Simulation summary

Calculations on L12 Ag3Au (Pm-3m) with SCAN yield a DOS near EF (about ±0.4 eV) of 0.256 states/eV per atom.

Calculations on a neutral Cu vacancy in MgCu2ZrC2 (P4/mmm) (24-atom cell) with DFT (PBE) yield a DOS near EF (about ±0.4 eV) of 0.476 states/eV per atom.

With DFT (PBEsol), we obtain for a neutral Ta vacancy in TaWMoN3 (P3m1) (24-atom cell) a DOS near EF (about ±0.4 eV) of 0.356 states/eV per atom.

Calculations on a neutral Se vacancy (site 3 of 3) in HfZrSe3Te (P3m1) (24-atom cell) with rev-vdW-DF2 yield a DOS near EF (about ±0.4 eV) of 0.445 states/eV per atom.

With TPSS, we obtain for a neutral interstitial C atom in TiNiAl4 (Amm2) (cell size N_atoms = 36) a DOS near EF (about ±0.4 eV) of 0.459 states/eV per atom.

With DFT (PBE), we obtain for LiAg3 (Pm-3m) a DOS near EF (about ±0.4 eV) of 0.325 states/eV per atom.

Calculations on Cl incorporated on the S sublattice (next to 3 Nb) in NbMoS4 (P-6m2) (on 1 of 16 sublattice sites) with PBE+D3(BJ) yield a DOS near EF (about ±0.4 eV) of 0.280 states/eV per atom.

With RPBE, we obtain for HfNb3B8 (P6/mmm) a DOS near EF (about ±0.4 eV) of 0.289 states/eV per atom.

With DFT (r2SCAN), we obtain for Cd substituting for Mg in MgHfB4 (Pmmm) (1 in 4) a DOS near EF (about ±0.4 eV) of 0.188 states/eV per atom.

Calculations on ordered Ba0.5Sr0.5 (Pm-3m) with PBE+D3 yield a DOS near EF (about ±0.4 eV) of 1.433 states/eV per atom.

With DFT (LDA), we obtain for SrPd2P2 (Fmmm) a DOS near EF (about ±0.4 eV) of 0.380 states/eV per atom.

Calculations on B2 ruthenium aluminide (Pm-3m) with DFT (r2SCAN) yield a DOS near EF (about ±0.4 eV) of 0.702 states/eV per atom, a direction-averaged Drude plasma frequency of 8.036 eV and an orientationally averaged ρλ figure of merit of 5.543 10⁻¹⁶ Ω m².

Calculations on Ta5As4 (I4/m) with DFT (LDA) yield a DOS near EF (about ±0.4 eV) of 0.363 states/eV per atom.

With DFT (PBE), we obtain for C15 Au2Bi a DOS near EF (about ±0.4 eV) of 0.258 states/eV per atom.

With DFT (r2SCAN), we obtain for ScNi (Pm-3m) a DOS near EF (about ±0.4 eV) of 0.647 states/eV per atom.

Calculations on copper with DFT (PBE) yield a DOS near EF (about ±0.4 eV) of 0.324 states/eV per atom.

With DFT (r2SCAN), we obtain for InBSb2 (P-4m2) a DOS near EF (about ±0.4 eV) of 0.104 states/eV per atom.

Calculations on neutral Ti on the Si site in C54 titanium disilicide (Fddd) (cell size N_atoms = 36) with DFT (PBEsol) yield a DOS near EF (about ±0.4 eV) of 0.432 states/eV per atom.

Calculations on InCu3O2 (Pmma) (at 8 GPa) with DFT (r2SCAN) yield a DOS near EF (about ±0.4 eV) of 0.137 states/eV per atom.

Calculations on Ga2AlN2As (P3m1) with PBE+D3(BJ) yield a DOS near EF (about ±0.4 eV) of 0.144 states/eV per atom.

With DFT (LDA), we obtain for a neutral C vacancy defect in Ti4CN (Cmmm) (cell size N_atoms = 24) a DOS near EF (about ±0.4 eV) of 0.681 states/eV per atom.

With DFT (PBEsol), we obtain for Ga incorporated on the Al sublattice (next to 9 Al and 5 Ru) in Ru2Al3 (I4/mmm) (on 1 of 27 sublattice sites) a DOS near EF (about ±0.4 eV) of 0.332 states/eV per atom.

Calculations on Cu3Au-type PdCu3 with DFT (PBEsol) yield a DOS near EF (about ±0.4 eV) of 0.357 states/eV per atom, an isotropic shear modulus μ (Hill approximation) of 58.79 GPa, a Hill-averaged Young's modulus of 158.8 GPa, a c11 of 220.9 GPa, a c12 of 154.5 GPa and a c44 of 86.12 GPa.

With DFT (PBEsol), we obtain for palladium a DOS near EF (about ±0.4 eV) of 1.766 states/eV per atom, an isotropic shear modulus μ (Hill approximation) of 51.66 GPa, a Hill-averaged Young's modulus of 143.0 GPa, a c11 of 243.7 GPa, a c12 of 186.7 GPa and a c44 of 76.86 GPa. When it is measured, the shear modulus is 44.1 GPa (polycrystal, 293 K), the Young's modulus is 123 GPa (polycrystal, 293 K), the C11 is 234.1 GPa, the C12 is 176.1 GPa (fcc, 0 K) and the C44 is 71.7 GPa (fcc, 298 K).

Calculations on B2 ScZn (Pm-3m) with DFT (LDA) yield a DOS near EF (about ±0.4 eV) of 0.883 states/eV per atom.

Calculations on Ge2InBiTe5 (P-3m1) with DFT (r2SCAN) yield a DOS near EF (about ±0.4 eV) of 0.188 states/eV per atom.

Calculations on B2 AlNi (Pm-3m) with MS2 (remark: doubtful: the average over energy may be far from the value at the Fermi level itself, and can even change the other way) yield a DOS near EF (about ±0.4 eV) of 0.423 states/eV per atom.

Calculations on Ge substituting for C (next to 6 Ti) in Ti3NbAl2C2 (P3m1) (12.5% Ge) with DFT (PBEsol) yield a DOS near EF (about ±0.4 eV) of 0.427 states/eV per atom.

With DFT (r2SCAN), we obtain for body-centered cubic vanadium a DOS near EF (about ±0.4 eV) of 1.567 states/eV per atom.

Calculations on MnCo2NiAl4 (Pmmm) (Pmmm atomic arrangement) with revPBE yield a DOS near EF (about ±0.4 eV) of 0.500 states/eV per atom, an electron spin polarization in an energy window around EF of -27.40 % and a maximum local spin moment of 1.303 Bohr magnetons.

Calculations on CoOs3Al4 (Im-3m) with DFT (LDA) yield a DOS near EF (about ±0.4 eV) of 0.659 states/eV per atom, an isotropic shear modulus μ (Hill approximation) of 121.7 GPa, a Hill-averaged Young's modulus of 313.8 GPa, a highest Γ-point phonon frequency of the simulation cell of 395.2 1/cm, an excess enthalpy over a mechanical mixture of Pm-3m OsAl and Pm-3m CoAl of 26.32 meV atom⁻¹ and a Hill-averaged Poisson ratio of 0.289.

Calculations on Ta2Si (I4/mcm) with WC yield a DOS near EF (about ±0.4 eV) of 0.595 states/eV per atom.